DFT results

r2SCAN gives Li$_2$ScHfN$_3$ (P2$_1$/m, No. 11) a density of 6.42 g/cc, a ΔE vs. competing phases of 4 meV atom⁻¹ and an E$_{coh}$ of 5.58 eV/atom.